DFT results

Cd1 P3 [Pmmn] | r2SCAN meta-GGA | electrons per atom (filled shells, Cd 4d): 10 | band centre from the Fermi level (filled shells, Cd 4d): -9.11 eV | electrons per atom (filled shells, P 3p): 3.6 | band centre from the Fermi level (filled shells, P 3p): -4.37 eV
Co2 Ga1 Ti2 [P4/mbm] | r2SCAN meta-GGA | nearest neighbours (Ti–Co): 2.42 Å | nearest neighbours (Co–Ga): 2.64 Å
FeH₁₀C₈O₁₂ [P-1] | HSE06 hybrid DFT | electronic permittivity: 2.95 | refractive index: 1.72 | birefringence: 0.446 | reflectance below the gap: 0.070 | electronic polarisability: 26.3 Å³ per formula unit
C₁₀H₁₆Br₆In₂P₂ [Pm] | r²SCAN+rVV10 | band centre from the valence band top (filled shells, H 1s): -4.56 eV | electrons per atom (filled shells, Br 4p): 5.4 | band centre from the valence band top (filled shells, Br 4p): -1.00 eV